First-principles data

[PBE] CdFeO2 in I4122: unit cell volume (16 atoms) = 217.8 Å³
[HSE06] tetragonal MgRbP in No. 129: unit cell volume = 160.8 Å³, number of formula units Z = 2
[r²SCAN] cubic In₂Ir₂Tm₃Ho₅ in No. 216: unit cell volume (96 atoms) = 2453 Å³
[SevenNet-0 (machine-learned potential)] orthorhombic AuPdCa₂ in No. 65: unit cell volume (8 atoms) = 187.0 Å³, volume per atom = 23.38 Å³
[LDA] monoclinic Sn₂NaYS₄ in No. 10: unit cell volume = 178.5 Å³, number of formula units Z = 1, volume per atom = 22.32 Å³
[PET-OMat-S (machine-learned potential)] tetragonal Co₅Rh₄ in No. 139: unit cell volume (Z = 2) = 223.6 Å³
[PBEsol] CsCl-type TlBr: unit cell volume (2 atoms) = 59.92 Å³
[r²SCAN+SOC] monoclinic NbTaGe₂Si₂ in No. 12: unit cell volume = 184.4 Å³, number of formula units Z = 2
[PET-OMat-S (machine-learned potential)] trigonal Ho₂O₂Te in No. 164: unit cell volume (Z = 1) = 94.50 Å³
[PET-OMAD-S (machine-learned potential)] orthorhombic BiAgSF₂ in No. 63: unit cell volume (20 atoms) = 387.2 Å³
[r²SCAN] monoclinic NbLi₂KO₄ in No. 11: unit cell volume (16 atoms) = 238.2 Å³
[PET-OMAD-S (machine-learned potential)] orthorhombic AuV₂Ta₆ in No. 71: unit cell volume (Z = 2) = 299.2 Å³
[PBE] Ba2InNbO6 in P4/mmm: unit cell volume = 148.1 Å³, number of atoms in the cell = 10
[r²SCAN] SrSiAs2 in I-42d: unit cell volume (Z = 4) = 407.4 Å³
[PBE+D3] triclinic C₃H₂N₂Cl₁₂ in No. 1: unit cell volume = 452.4 Å³, number of atoms in the cell = 19
[PBE+D3(BJ)] orthorhombic Al₃B₃N₄As₂ in No. 38: unit cell volume = 326.1 Å³, number of formula units Z = 2, volume per atom = 13.59 Å³